Crystal & Symmetry & Functional & Result \\
\hline
CsCuS$_{6}$ & P$\bar{1}$ & r2SCAN+D4 & unit-cell volume 806.7 Å³; number of formula units Z 4; volume per atom 25.21 Å³ \\
Na$_{3}$TlF$_{6}$ & P$\bar{3}$c1 & r²SCAN & unit cell volume 864.0 Å³; number of formula units Z 6; volume per atom 14.40 Å³ \\
Mo$_{3}$Nb$_{3}$CN$_{5}$ & P4mm & rev-vdW-DF2 & conventional cell volume 126.4 Å³; number of atoms in the cell 12 \\
face-centered cubic Pt & - & GGA-PBEsol & unit cell volume (4 atoms) 60.14 Å³ \\
β-MoGe$_{2}$ & I4/mmm & DFT-LDA & conventional cell volume (6 atoms) 87.16 Å³ \\
CdBi2Te2Se2 & C2 & GGA-PBEsol & conventional cell volume 422.0 Å³; number of atoms in the cell 14 \\
wurtzite ZnTe & - & r²SCAN & volume of the unit cell (4 atoms) 114.4 Å³ \\
Sr4PBr5 & C2/m & PET-MAD-S 1.6 (machine-learned potential) & cell volume 715.2 Å³; number of atoms in the cell 20 \\
AlB2-type YB$_{2}$ & P6/mmm & DFT-LDA & unit cell volume 34.58 Å³; number of formula units Z 1; volume per atom 11.53 Å³ \\
Zn$_{4}$TeS$_{3}$ & P$\bar{4}$3m & PET-OMAD-S (machine-learned potential) & conventional cell volume 170.1 Å³; number of formula units Z 1 \\
ordered Cs$_{0.25}$Rb$_{0.75}$CaAs$_{0.5}$Sb$_{0.5}$ & I4mm & GGA-PBEsol & cell volume V (24 atoms) 895.5 Å³; volume per atom 37.31 Å³ \\
MnReSbO$_{7}$ & P$\bar{3}$ & r2SCAN+U+rVV10 & cell volume (Z = 2) 280.2 Å³; volume per atom 14.01 Å³ \\
Li6InAuS4 & R-3 & GGA-PBE & volume of the conventional unit cell (hexagonal axes, Z = 3) 694.9 Å³; volume per atom 19.30 Å³ \\
TiNb$_{2}$Ga$_{3}$ & P2/m & MACE-MPA-0 (machine-learned potential) & unit-cell volume (Z = 1) 97.48 Å³ \\
Cs2KCdF6 & C2/m & N12 & conventional cell volume (20 atoms) 405.0 Å³; volume per atom 20.25 Å³ \\
double perovskite Ba$_{2}$ScSbO$_{6}$ & - & vdW-DF3-opt1 & cell volume (Z = 4) 554.1 Å³ \\
HfZr$_{3}$S$_{6}$Se$_{2}$ & R$\bar{3}$m & GGA-PBEsol & cell volume (hexagonal axes) 833.2 Å³; number of formula units Z 3 \\
bcc Ca & - & r²SCAN & unit cell volume 86.61 Å³; number of atoms in the cell 2 \\
L12 Pt$_{3}$In & - & GGA-PBE & unit-cell volume 66.72 Å³; number of atoms in the cell 4; volume per atom 16.68 Å³ \\
WTi$_{3}$N$_{4}$ & P3m1 & r²SCAN & conventional cell volume 95.94 Å³; number of atoms in the cell 8; volume per atom 11.99 Å³ \\
C8H10N16O5 & C2/c & r2SCAN+rVV10 & unit cell volume 1410 Å³; number of formula units Z 4; volume per atom 9.040 Å³ \\
B2 ZrRu & Pm$\bar{3}$m & GGA-PBEsol & volume of the unit cell (Z = 1) 33.74 Å³ \\
Pd$_{2}$Co$_{3}$Ni$_{2}$ & R3m & SevenNet-0 (machine-learned potential) & volume of the conventional unit cell (hexagonal axes, 21 atoms) 262.6 Å³ \\
C$_{24}$H$_{16}$S$_{2}$ & P2$_{1}$/c & r2SCAN+D3(BJ)-ATM & volume of the unit cell (Z = 2) 817.1 Å³; volume per atom 9.728 Å³ \\